First-principles data

LaLuSe$_2$F$_2$ (Amm2)
functional: r2SCAN+D3(BJ)-ATM
energy of mixing from LuSeF and LaSeF in the Cmcm structure: 35.16 meV/atom